Calculated properties

Formula & Symmetry & Method & Remark & Result \\
\hline
Mn3Co2PtNi2 & Fmm2, No. 42 & r2SCAN meta-GGA & doubtful: it relaxed to a cell whose proportions differ from the given one's by over 8% & conventional cell volume (Z = 4) 402.5 Å³ \\
SrIn2 & I41/amd, No. 141 & r2SCAN meta-GGA & - & unit cell volume 388.8 Å³; number of atoms in the cell 12; volume per atom 32.40 Å³ \\
PbAs2S4 & Pnma & DFT (PBE) & - & volume of the unit cell 659.4 Å³; number of formula units Z 4 \\
CaFeSi2O6 & C2/c & HSEsol & - & unit cell volume (40 atoms) 441.6 Å³; volume per atom 11.04 Å³ \\
Cu5Ge & C2/m, No. 12 & PET-MAD-S 1.6 (machine-learned potential) & - & unit cell volume (Z = 2) 144.9 Å³ \\
LiAlTe2 & I-42d, No. 122 & HSEsol & - & cell volume V 467.5 Å³; number of formula units Z 4; volume per atom 29.22 Å³ \\
Ba2LaNbO6 & Fm-3m & r2SCAN meta-GGA & - & conventional cell volume 658.0 Å³; number of atoms in the cell 40 \\
Ti3Ru3BP2 & P-62m, No. 189 & r2SCAN meta-GGA & - & unit-cell volume 116.1 Å³; number of formula units Z 1 \\
LiTa6C6F2 & P-4m2, No. 115 & r2SCAN meta-GGA & - & unit cell volume (Z = 1) 169.9 Å³; volume per atom 11.33 Å³ \\
VO2 & Fd-3m, No. 227 & r2SCAN meta-GGA & - & volume of the unit cell (Z = 16) 539.8 Å³; volume per atom 11.25 Å³ \\
MgNiC2O6 & R-3 & DFT (PBEsol) & - & unit cell volume (hexagonal axes, 30 atoms) 270.6 Å³; volume per atom 9.021 Å³ \\
Sc4Ag2InAl & R-3m & PET-OMat-S (machine-learned potential) & - & unit cell volume (hexagonal axes) 502.5 Å³; number of formula units Z 3 \\
Ba2AgO4 & I4/mmm, No. 139 & SevenNet-l3i5 (machine-learned potential) & - & conventional cell volume (Z = 2) 238.7 Å³ \\
Al2Zr2Zn & I4/mmm, No. 139 & DFT-LDA & - & unit cell volume 173.8 Å³; number of atoms in the cell 10; volume per atom 17.38 Å³ \\
K3BP2 & Immm & r2SCAN meta-GGA & - & unit cell volume (12 atoms) 354.6 Å³ \\
johachidolite (CaAlB3O7) & - & r2SCAN meta-GGA & - & volume of the unit cell (48 atoms) 407.5 Å³ \\
C49 ZrSi2 & - & r2SCAN meta-GGA & - & cell volume V (12 atoms) 201.0 Å³; volume per atom 16.75 Å³ \\
SnGe3B12 & Ima2, No. 46 & r2SCAN meta-GGA & - & cell volume V 711.0 Å³; number of formula units Z 4 \\
EuIn2As2 & P63/mmc, No. 194 & MACE-MPA-0 (machine-learned potential) & - & unit cell volume 285.9 Å³; number of formula units Z 2; volume per atom 28.59 Å³ \\
BiSb3Te6 & R3m, No. 160 & rVV10 & - & unit cell volume (hexagonal axes, 30 atoms) 1039 Å³; volume per atom 34.62 Å³ \\
B19 TiPt & Pmma & PET-OMat (a learned potential that was trained on PBE), at its own relaxed structure and not DFT's & - & unit-cell volume 62.68 Å³; number of atoms in the cell 4 \\
NaCdSb & P4/nmm & vdW-DF-cx & - & conventional cell volume 163.8 Å³; number of formula units Z 2 \\
SnPt2S2Se4 & Cm & rev-vdW-DF2 & - & volume of the unit cell 392.0 Å³; number of atoms in the cell 18; volume per atom 21.78 Å³ \\
Ag2V3TeS6 & Pm, No. 6 & r2SCAN meta-GGA & - & conventional cell volume 217.0 Å³; number of formula units Z 1 \\
La3Sn5 & Cmcm, No. 63 & r2SCAN meta-GGA & - & unit-cell volume (Z = 4) 940.8 Å³ \\
Ca6SnPbO2 & Fm-3m, No. 225 & DFT (PBE) & - & volume of the conventional unit cell 916.3 Å³; number of formula units Z 4; volume per atom 22.91 Å³ \\
Sr3Pd3Ga2Sn & Amm2, No. 38 & HSE06 hybrid DFT & doubtful: the cells may differ in a second way, such as a distortion that only some of them made, so their differences needn't come from the stated change & unit cell volume 429.4 Å³; number of formula units Z 2 \\
Ru2ZrIn & Fm-3m, No. 225 & r2SCAN meta-GGA & - & unit cell volume (Z = 4) 268.5 Å³ \\
HfWS & P4/nmm & r2SCAN+rVV10 & - & conventional cell volume (Z = 2) 104.0 Å³ \\
Mg4In2AsPN8 & Pm, No. 6 & DFT (PBEsol) & - & unit-cell volume (Z = 1) 197.7 Å³ \\
SiGe & P3m1 & GFN1-xTB (tight binding) & - & unit cell volume (8 atoms) 185.3 Å³ \\
BaIn2 & Imma, No. 74 & r2SCAN meta-GGA & - & conventional cell volume 391.4 Å³; number of atoms in the cell 12; volume per atom 32.61 Å³ \\